According to DFT-r2SCAN, V3Cr in Immm has a mean atomic volume of 12.7 Å³ per atom.
According to DFT-r2SCAN, SrRh6Sn3As in P-6m2 has a mean atomic volume of 17.7 Å³ per atom.